Simulation summary

Formula & Symmetry & Functional & Remark & Result \\
\hline
GeHf2O8Zr & I-42m & HSE06 & - & cell volume (Z = 2) 259.8 Å³; volume per atom 10.83 Å³ \\
AlInPd3 & P21/m & r2SCAN & - & unit cell volume (10 atoms) 164.1 Å³; volume per atom 16.41 Å³ \\
CrO4W & Cmmm & PBE & doubtful: the cell's symmetry or starting geometry may have kept it from a lower structure & cell volume V 128.4 Å³; number of formula units Z 2; volume per atom 10.70 Å³ \\
BaClO & C2/m & rVV10 & - & unit cell volume 288.0 Å³; number of formula units Z 4; volume per atom 24.00 Å³ \\
triclinic BH3O3 & - & r2SCAN+rVV10 & - & volume of the unit cell 243.3 Å³; number of formula units Z 4 \\
As2Ba3Sb & P-62m & HSE06 & - & volume of the conventional unit cell 461.9 Å³; number of formula units Z 2 \\
GaNi2Y & P63/mmc & PBEsol & - & volume of the conventional unit cell (Z = 2) 126.8 Å³ \\
Br2IMgRb & P4/mbm & r2SCAN & - & unit cell volume 327.3 Å³; number of atoms in the cell 10 \\